First-principles data

r²SCAN+rVV10 run on Cs3Rb2TlCl6 (C2/m) finished: second-order elastic constant C11 = 41.4 GPa, second-order elastic constant C12 = 6.0 GPa, second-order elastic constant C13 = 7.6 GPa, second-order elastic constant C22 = 27.5 GPa, second-order elastic constant C23 = 20.9 GPa, second-order elastic constant C33 = 26.4 GPa
DFT (r2SCAN) run on Ca8Cr3N8 (C2/m) finished: second-order elastic constant C11 = 132 GPa, second-order elastic constant C12 = 47.6 GPa, second-order elastic constant C13 = 45.8 GPa, second-order elastic constant C22 = 164 GPa, second-order elastic constant C23 = 56.5 GPa, second-order elastic constant C33 = 143 GPa
r²SCAN+U run on Fe2Ti3V(PO4)6 (P1) finished: second-order elastic constant C24 = -6.7 GPa, second-order elastic constant C25 = 1.4 GPa, second-order elastic constant C26 = -26.0 GPa, second-order elastic constant C34 = -7.8 GPa, second-order elastic constant C35 = -14.2 GPa, second-order elastic constant C36 = -4.7 GPa
DFT (r2SCAN) run on Sn2Ge2O7 (P-1) finished: second-order elastic constant C44 = 26.4 GPa, second-order elastic constant C55 = 40.5 GPa, second-order elastic constant C66 = 32.2 GPa, second-order elastic constant C14 = -1.0 GPa, second-order elastic constant C15 = 1.8 GPa, second-order elastic constant C16 = -5.6 GPa